r²SCAN+rVV10 with HSE06 band edges predicts that Fe(100) on top of CrN(100) (remark: this method failed a lab check: a barrier's change between two metals on one substrate) has an electron injection barrier of 0.341 eV and a hole injection barrier of 1.28 eV.